| crystal | functional | remark | insulator density [g/cm³] | insulator's optical permittivity |
|---|---|---|---|---|
| Si channel with an amorphous B₀.₈Nb₀.₂O₁.₇ dielectric | r2SCAN | a learned potential made the glass; this method failed its lab check | 2.167 | 2.391 |
| GaN channel with an amorphous Sc₀.₆Y₀.₄O₁.₅ dielectric | r2SCAN | a learned potential made the glass | 4.289 | 4.027 |
| GaP channel with an amorphous SiO₂ dielectric | r2SCAN | a learned potential made the glass; this method failed its lab check | 2.308 | 2.179 |
| In₂AsP channel with an amorphous Zr₀.₇La₀.₃O₁.₈₅ dielectric | r2SCAN | a learned potential made the glass; this method failed its lab check | 5.411 | 4.270 |